Calculated properties

NaGaSiS4 [Cmcm] was studied in r2SCAN, where its Bader volume averaged over Na sites equals 9.4 Å^3, its Bader volume averaged over Ga sites equals 12.7 Å^3, its Bader volume averaged over Si sites equals 5.8 Å^3 and its Bader volume averaged over S sites equals 32.0 Å^3.
Au$_{3}$Sn$_{4}$ [C2/m] was studied in r2SCAN, where its 5d-projected local density of states at the Fermi level per eV per gold atom equals 0.091, its 5s-projected local density of states at the Fermi level per eV per tin atom equals 0.087 and its 5p-projected local density of states at the Fermi level per eV per tin atom equals 0.38.
SrMg6Ga2 [P4/mmm] was studied in r2SCAN, where its incompressibility equals 42 GPa.
HfSb$_{6}$Sc$_{5}$ [C2/m] was studied in r2SCAN+rVV10, where its optical reflectivity R at 450 nm equals 44 %, its optical reflectivity R at 550 nm equals 44 %, its optical reflectivity R at 633 nm equals 44 % and its optical reflectivity R at 650 nm equals 44 %.
Within r2SCAN, MgAl2S4 [Fd-3m] (at 300 K) is found to have a cubic-to-harmonic force ratio in percent at classical thermal displacements of 16, a four-phonon percentage of the total scattering rate of heat-carrying phonons of 4 and an off-diagonal contribution to lattice thermal conductivity in percent of 6.
Within r2SCAN, GaSc$_{6}$Zn$_{2}$ [Immm] is found to have a total magnetic moment per atom of 0.00 μ_B/atom.
InMg$_{5}$Sn$_{4}$ [P4/mmm] was studied in r2SCAN (remark: elastically unstable), where its C$_{11}$ equals 33.1 GPa, its C$_{12}$ equals 64.5 GPa, its C$_{13}$ equals 48.5 GPa, its C$_{33}$ equals 51.7 GPa, its C$_{44}$ equals 9.2 GPa and its C$_{66}$ equals 13.4 GPa.
Mg$_{2}$NbNi$_{3}$Sb$_{3}$ [Cc] was studied in r2SCAN, where its antimony 5p occupation number per atom equals 4.1 and its centre of gravity of the occupied Sb 5p states with respect to the top of the valence band equals -3.74 eV.
Within r2SCAN+rVV10, BeS [P-3m1] is found to have an exfoliation energy per unit area of 15.8 meV/Å^2, an E$_{exf}$ of 41 meV atom⁻¹, a depth of the monolayer valence band maximum below the vacuum level of 6.84 eV and an electron affinity of the monolayer of 2.53 eV.
Within r2SCAN, Ge$_{3}$MgRh$_{4}$Y$_{2}$ [P-4m2] is found to have a λ$_{dip}$ (reflectance) of 600 nm and a minimum reflectance of the dip of 48 %.
Ba$_{3}$O$_{9}$Ru$_{2}$Zr [P6$_{3}$/mmc] was studied in r2SCAN, where its total magnetic moment per atom equals 0.13 μ_B/atom.
Within r2SCAN+rVV10, BeHCl [Cmc21] is found to have an E$_{form}$ of -0.90 eV per atom.
Within HSE06, MnRhSe$_{4}$Ti [Cm] is found to have a computed spin-resolved band gap (one channel) of 0.82 eV.
Within RPA+ on r2SCAN's orbitals, O vacancy migration in corundum Al$_{2}$O$_{3}$ (2+ charge state) (remark: not checked against measurements) is found to have a migration barrier for a nearest-neighbor hop of 2.53 Å of 1.05 eV.
Mg3Ga2Al2 [Immm] was studied in r2SCAN, where its electric field gradient (EFG) V$_{zz}$ at gallium nuclei equals 7.06 ×10²¹ V/m², its (V$_{xx}$ − V$_{yy}$)/V$_{zz}$ at the Ga site equals 0.26, its magnitude of C$_{Q}$(Ga) equals 29.2 MHz, its highest NQR transition frequency for Ga equals 14.8 MHz, its electric field gradient (EFG) V$_{zz}$ at aluminum nuclei equals 1.39 ×10²¹ V/m² and its (V$_{xx}$ − V$_{yy}$)/V$_{zz}$ at the Al site equals 0.41.
Hf$_{2}$MgSc [P4mm] was studied in r2SCAN, where its average Bader charge of Sc equals 0.96 e, its average Bader charge of Mg equals 0.42 e and its average Bader charge of Hf equals -0.69 e.